r²SCAN gives hexagonal ordered Si0.5Ge0.5 (P-6m2, hexagonal) a lattice constant a of 3.907 Å, a lattice constant c of 6.451 Å, a density of 3.923 g/cm³ and a mean distance to the nearest neighbour of 2.381 Å.